Calculated properties

amorphous Sb16Se84 by a learned potential (remark: the network and its density may be an artifact of the potential) -> density ρ 4.607 g/cm3, number density (ρN) 32.326 atoms/nm³